r2SCAN+rVV10 shifted to the HSE06 gap gives MoAt<sub>3</sub> (P6<sub>3</sub>/mcm) a calculated absorption onset relative to the band gap of 0.05 eV, a lowest photon energy with direct absorption coefficient α<sub>dir</sub> ≥ 10 μm⁻¹ of 2.30 eV, a direct absorption coefficient at 589 nm of 0.00 per μm and a η<sub>max</sub> of an ideal 0.5 μm thick solar cell (direct transitions only) of 18.7 %.
DFT-r2SCAN gives ZnBeGe<sub>2</sub>N<sub>4</sub> (I-4) a max. EO coefficient r<sub>ij</sub> of 0.19 pm/V, a largest EO figure of merit n³r of 2.28 pm/V and a highest n³r normalized by the relative permittivity in the field direction of 0.24 pm/V.
DFT-PBEsol gives Ti3MoRu2 (Cmmm) a lowest Γ-point phonon frequency excluding acoustic modes (imaginary reported as negative) of 144.8 cm⁻¹, a λ of 0.530 and a 300 K electron mean free path of 6.999 nm.
DFT-HSE06 gives MgZnSi<sub>2</sub>Sb<sub>3</sub>P (P1) (-0.8% uniaxial strain along [001]) a lowest Γ-point phonon frequency excluding acoustic modes (imaginary reported as negative) of 61.53 cm⁻¹.